## CuIr2O6 (P42/mnm), (001) surface, ending in half a plane of CuO2 over IrO2
r2SCAN results
γ_surf: 1.70 J/m2

## orthorhombic AlGaCa₂O₅ (Ima2)
r2SCAN results
remark: signs depend on the cell's orientation
d31 (SHG): -1.04 pm/V
d32 (SHG): -0.37 pm/V
d33 (SHG): 0.19 pm/V

## tetragonal AgScTe₂ (P-42₁m)
PBEsol results
ΔHf: -0.78 eV per atom

## cotunnite-type BaF₂(1 0 2)
r2SCAN results
γ_surf: 0.47 J/m2
measured: BaF2 (fluorite, Fm-3m): surface energy 0.28 J/m² (controlled cleavage)

## tetragonal ZnPbMg₂Se₄ (I-42m)
HISS+SOC results
lowest optical phonon frequency at Γ (imaginary shown as negative): 54.70 cm⁻¹

## orthorhombic SnHfGe₂O₈ (Cmmm)
PBEsol results
ΔHf: -2.18 eV per atom

## Rb2GaPuCl6 (P21/c)
r2SCAN+U results
calculated Eg: 1.99 eV

## HfSnPt2Te8 (C2/m)
HSE06 results
calculated Eg: 0.00 eV